Calculated properties

Cs4Ca3PuCl12 (Im-3m, #229)
functional: r²SCAN+rVV10
formation energy: -2.6 eV/atom

Al5Sb4P (Cmc21, #36)
functional: r²SCAN+rVV10
formation energy: -0.3 eV/atom